Ni$_{4}$Mg$_{3}$As$_{4}$ (space group Immm) by r2SCAN -> resistivity times mean free path along worst axis 28.7 ×10⁻¹⁶ Ω m²
Rh$_{9}$Sc$_{2}$Y (space group R$\bar{3}$m) by r2SCAN -> resistivity times mean free path along worst axis 13.1 ×10⁻¹⁶ Ω m²
Ga$_{2}$NiSr (space group Cmcm) by r2SCAN -> resistivity times mean free path along worst axis 21.7 ×10⁻¹⁶ Ω m²
AgRhYCa (space group P4mm) by r2SCAN -> resistivity times mean free path along worst axis 12.8 ×10⁻¹⁶ Ω m²
GaBa$_{2}$AsN (space group P2$_{1}$/m) by r²SCAN+rVV10 -> resistivity times mean free path along worst axis 130 ×10⁻¹⁶ Ω m²
Ga$_{2}$Sc$_{5}$Sb$_{2}$ (space group Cmce) by r2SCAN -> resistivity times mean free path along worst axis 130 ×10⁻¹⁶ Ω m², spin polarisation of current 68 %
Rh$_{12}$Mg$_{2}$B$_{7}$ (space group P$\bar{6}$) by r2SCAN -> resistivity times mean free path along worst axis 28.5 ×10⁻¹⁶ Ω m²
Tm2Cu2In (space group P4/mbm) by r2SCAN -> resistivity times mean free path along worst axis 18.5 ×10⁻¹⁶ Ω m²
Pd$_{8}$BBi$_{2}$ (space group C2/m) by r2SCAN -> resistivity times mean free path along worst axis 23.7 ×10⁻¹⁶ Ω m²
Pt$_{3}$Sr$_{3}$Si (space group C2/m) by r2SCAN -> resistivity times mean free path along worst axis 64.0 ×10⁻¹⁶ Ω m²
Pt$_{2}$NiTi$_{3}$ (space group Cmmm) by r2SCAN -> resistivity times mean free path along worst axis 12.9 ×10⁻¹⁶ Ω m²
Mo3Cr3Si2 (space group R32) by r2SCAN -> resistivity times mean free path along worst axis 10.6 ×10⁻¹⁶ Ω m², spin polarisation of current 2 %